First-principles data

intermetallic Au₂In₃ in #164 was studied in hybrid DFT (HSE06), where its B_0 equals 61 GPa.
intermetallic La₂Cu₂Ag in #127 was studied in DFT (r2SCAN), where its B_0 equals 60 GPa.
Bi₄Ga₄InP in #160 was studied in PET-OMat-S (machine-learned potential), where its B_0 equals 36 GPa.
Within DFT (r2SCAN), Ti6NiAs2 in P-62m is found to have a B_0 of 149 GPa.